crystal	symmetry	functional	mean Bader basin volume (Ta) [Å³]	mean Bader basin volume (Rh) [Å³]	mean Bader basin volume (P) [Å³]
TaRhP	Pnma	r2SCAN	13.2	14.8	14.1